Formula  Symmetry  System  Method  Result
MnGa2TeSe3  P1  -  r2SCAN+rVV10  bulk modulus 39 GPa
TaCu₃Te₃Se  R3m  T = 600 K  r2SCAN+rVV10  median free path (heat carriers) 42 nm; median speed (heat carriers) 1.7 km/s; median lifetime (heat carriers) 21 ps